First-principles data

compound; space group; functional; result
BaSr₃Au₄; Im-3m; r2SCAN meta-GGA; "Ba-site Vzz 0.00 ×10²¹ V/m²; Sr-site Vzz 1.48 ×10²¹ V/m²; EFG asymmetry (Sr) 0.00; modulus of the strontium nuclear quadrupole coupling e²Qq/h 10.9 MHz; position of the highest-frequency peak in the strontium NQR spectrum 1.81 MHz"
CrRh₅; Cmmm; r2SCAN meta-GGA; "elastic stiffness constant C11 387 GPa; elastic stiffness constant C12 163 GPa; elastic stiffness constant C13 179 GPa; elastic stiffness constant C22 381 GPa; elastic stiffness constant C23 163 GPa; elastic stiffness constant C33 395 GPa"